Simulation summary

[r2SCAN+rVV10] Ta₂GaSi [R3m] (remark: doubtful: it includes the strain energy of another functional's geometry): E_form = 0.01 eV per atom
[SevenNet-l3i5 (machine-learned potential)] ordered Hf₀.₅Zr₀.₅GeAs [P4mm]: E_form = -0.73 eV per atom
[HSE06] IrAsTe [P2₁3]: E_form = -0.67 eV per atom
[r2SCAN+rVV10] IrSe₂F [P3m1]: E_form = -0.71 eV per atom
[r2SCAN] La₆Ru₂Au [C2/m]: E_form = -0.38 eV per atom
[r2SCAN] YNi₆Al₆ [Immm]: E_form = -0.60 eV per atom
[r2SCAN] BaCa₂RhIn [P4/mmm]: E_form = -0.40 eV per atom
[vdW-DF3-opt1] TaCu [Pm-3m]: E_form = 0.18 eV per atom
[r2SCAN] Hf3Ta3In2 [I4mm]: E_form = -0.11 eV per atom
[AM05] BaAgGa₃ [I4mm] (remark: doubtful: it includes the strain energy of another functional's geometry): E_form = -0.42 eV per atom
[r2SCAN+D4] BiS₂ [C2/m]: E_form = -0.36 eV per atom
[r2SCAN+rVV10] ordered Y₂Sn₀.₅Ge₀.₅Te [I-4m2]: E_form = -1.33 eV per atom